Calculations on MgMnO2 (P4/mmm) with r2SCAN+U yield a unit cell volume of 40.88 Å³ and a number of formula units Z of 1.
Calculations on Tb3Ni4Cd2 (Amm2) with r2SCAN yield a unit cell volume (18 atoms) of 333.7 Å³ and a volume per atom of 18.54 Å³.
With r2SCAN, we obtain for SmTc2B2 (Fddd) a unit cell volume of 602.8 Å³, a number of atoms in the cell of 40 and a volume per atom of 15.07 Å³.
Calculations on Cd6SSe2Te3 (P3m1) with PET-OMAD-S (machine-learned potential) yield a unit cell volume (Z = 1) of 366.1 Å³.
With r2SCAN, we obtain for In6Zr9N13 (R3m) a unit cell volume (hexagonal axes, 84 atoms) of 1287 Å³.
Calculations on LuSeF (Cmcm) with r2SCAN+rVV10 yield a unit cell volume of 241.7 Å³ and a number of atoms in the cell of 12.
With LDA, we obtain for NaLi3Te2 (P-4m2) a unit cell volume of 142.5 Å³, a number of atoms in the cell of 6 and a volume per atom of 23.76 Å³.
Calculations on SnGe2S3 (P3m1) with r2SCAN (remark: doubtful: it relaxed to a cell whose proportions differ from the given one's by over 8%) yield a unit cell volume (6 atoms) of 136.2 Å³.
With r2SCAN+D3(BJ)-ATM, we obtain for BaMgAu2V2O8 (P-3) a unit cell volume of 190.8 Å³ and a number of formula units Z of 1.
Calculations on HfSnO4 (I-4m2) with SevenNet-0 (machine-learned potential) yield a unit cell volume of 171.5 Å³, a number of atoms in the cell of 12 and a volume per atom of 14.29 Å³.
Calculations on K3Cu3Th2S7 (Cmcm) with r2SCAN0 yield a unit cell volume of 1423 Å³ and a number of atoms in the cell of 60.
With r2SCAN, we obtain for KCaY(PO4)2 (P6_4) a unit cell volume (39 atoms) of 524.2 Å³ and a volume per atom of 13.44 Å³.
With WC, we obtain for LiCu3 (R-3m) a unit cell volume (hexagonal axes) of 136.1 Å³ and a number of formula units Z of 3.
With r2SCAN, we obtain for Rb2KBF6 (Fm-3m) a unit cell volume (Z = 4) of 580.0 Å³ and a volume per atom of 14.50 Å³.
Calculations on TbCoAgB2 (I-4m2) with PBEsol yield a unit cell volume of 122.2 Å³ and a number of formula units Z of 2.
Calculations on FrK2Au3Sb2 (R-3m) with PBEsol yield a unit cell volume (hexagonal axes) of 748.0 Å³ and a number of atoms in the cell of 24.
Calculations on Hg5In2Te8 (I-4m2) with PBE yield a unit cell volume (30 atoms) of 1107 Å³.
Calculations on CdInAlSe4 (I-4) with r2SCAN yield a unit cell volume of 392.3 Å³, a number of atoms in the cell of 14 and a volume per atom of 28.02 Å³.
With r2SCAN+U+rVV10, we obtain for PbMnZrO5 (P3) a unit cell volume (Z = 9) of 913.0 Å³ and a volume per atom of 12.68 Å³.
Calculations on SrMg2Sb2 (P-3m1) with PET-OMAD-S (machine-learned potential) yield a unit cell volume of 147.6 Å³ and a number of formula units Z of 1.
With r2SCAN, we obtain for MgBe4O5 (I-4) a unit cell volume (Z = 2) of 153.6 Å³ and a volume per atom of 7.680 Å³.
With PBEsol, we obtain for Fe2Cr3Se8 (R3m) a unit cell volume (hexagonal axes) of 765.6 Å³, a number of atoms in the cell of 39 and a volume per atom of 19.63 Å³.
With r2SCAN+U, we obtain for Y3WO7 (Cmcm) a unit cell volume (Z = 4) of 574.6 Å³.
With r2SCAN, we obtain for W2NiAl3 (R-3m) a unit cell volume (hexagonal axes) of 244.9 Å³, a number of formula units Z of 3 and a volume per atom of 13.60 Å³.